DFT results

| crystal | space group | case | theory | VBM depth below vacuum (semi-local functional) [eV] | surface electron affinity at the semilocal level [eV] |
|---|---|---|---|---|---|
| orthorhombic CaTiO3 | Pnma | (121) surface | DFT-r2SCAN | 6.80 | 3.98 |